First-principles data

compound; space group; functional; result
ZrRhPt6; P4/mmm; r²SCAN; "worst-axis resistivity scaling figure of merit ρ0 × λ 11.2 ×10⁻¹⁶ Ω m²; transport spin polarization Pt 15 %"
Mg1 O6 Pd2 Rb2; C2/m; r²SCAN; "electron mass 17° off the [101̄] direction 1.2 m_e; effective mass of electrons along the crystallographic b axis 1.7 m_e; electron mass 4° off the [101] direction 6.0 m_e"